Bi1 Ca6 Ga2 in No. 71 by r2SCAN -> E_hull 59 meV per atom, crystal binding energy relative to isolated atoms 2.80 eV per atom, mass density 3.45 g/cc, E_form (SOC) -0.518 eV per atom